Computed values

Calculations on Ti₃Nb₃GeSi₂ (space group #189) with r²SCAN yield a cell volume V of 144.5 Å³, a number of atoms in the cell of 9 and a volume per atom of 16.06 Å³.

With r2SCAN-L, we obtain for HfRu₂P₂ (space group #139) a unit-cell volume (Z = 2) of 146.1 Å³.

With GAM, we obtain for AgAlSeS (space group #24) a volume of the unit cell (16 atoms) of 391.7 Å³.

Calculations on Hg₄S₃Te (space group #31) with HSE yield a unit-cell volume of 449.0 Å³, a number of formula units Z of 2 and a volume per atom of 28.06 Å³.

With r2SCAN+U, we obtain for Sr₃Ni₄O₁₂ (space group #187) a unit cell volume of 238.3 Å³, a number of atoms in the cell of 19 and a volume per atom of 12.54 Å³.

Calculations on NaCu₃F₇ (space group #15) with r2SCAN+U yield a volume of the conventional unit cell (Z = 4) of 521.0 Å³ and a volume per atom of 11.84 Å³.

With rMS-RPBEl, we obtain for NbRhPtCu (space group I-4m2) a volume of the conventional unit cell of 115.0 Å³ and a number of atoms in the cell of 8.

With GGA-PBEsol, we obtain for Cd3Al2O6 (space group R3m) a unit cell volume (hexagonal axes) of 409.6 Å³, a number of formula units Z of 3 and a volume per atom of 12.41 Å³.